Computed values

compound & symmetry & system & functional & result \\
\hline
AgCl6HgRb2 & P2_1/c & - & r²SCAN+rVV10 & theoretical band gap 0.34 eV \\
Br2Co & P-3m1 & - & r²SCAN+U+rVV10 & exfoliation energy 13.9 meV/Å²; exfoliation energy 56 meV/atom; layer ionisation energy 7.05 eV; layer electron affinity 4.39 eV \\
CrO12Sr4Ta3 & Im-3m & - & DFT-HSE06 & sizes of the largest moments within atomic spheres (Cr) 2.33 μB; sizes of the largest moments within atomic spheres (Ta) 0.23 μB \\
CaO4Sr3 & Cmmm & (010) face, top layer SrCaO2, then Sr2O2 and, on the other side, top layer Sr2O2, then SrCaO2 & DFT-r2SCAN & mean surface energy 0.64 J/m²; filled surface states above valence top 0.17 eV; empty surface states below conduction bottom 0.86 eV; mean tensile surface stress averaged over directions 1.7 N/m \\
Co4Mn3V & I4/mmm & - & DFT-r2SCAN & permittivity at 633 nm (ε1) 2.7; permittivity at 633 nm (ε2) 33 \\
LuAlO3 & Pnma & - & r²SCAN+rVV10 & bulk modulus 226 GPa \\
In3S4 & Fd-3m & - & DFT-r2SCAN & vibrational free energy (50 K) 28 meV/atom; vibrational free energy (100 K) 23 meV/atom; vibrational free energy (200 K) 2 meV/atom; vibrational free energy (298 K) -31 meV/atom; vibrational free energy (600 K) -175 meV/atom; vibrational free energy (1000 K) -424 meV/atom \\
CuMoPd6 & P4/mmm & - & DFT-r2SCAN & bulk modulus 201 GPa \\
AgLaSe3Sr & Pnma & - & r²SCAN+rVV10 & rms displacement at 298 K (Ag, a) 0.116 Å; rms displacement at 298 K (Ag, b) 0.124 Å; rms displacement at 298 K (Ag, c) 0.129 Å; rms displacement at 298 K (Sr, a) 0.136 Å; rms displacement at 298 K (Sr, b) 0.100 Å; rms displacement at 298 K (Sr, c) 0.108 Å \\
Ag2S3SeSnSr & P1 & - & r²SCAN+rVV10 & shear modulus 15.6 GPa; Young's modulus 41.8 GPa; Poisson ratio 0.34; density 5.12 g/cm³; hydrostatic bulk modulus 41.4 GPa; universal anisotropy index 0.59 \\
As3Ga4Sb & P-43m & - & HSE06+SOC & undoped carriers of each sign (600 K) 8.5e+15 per cm³; undoped carriers of each sign (900 K) 1.7e+17 per cm³ \\
AlAs4Ga2In & Amm2 & - & DFT-PBEsol & volume 24.0 Å³/atom \\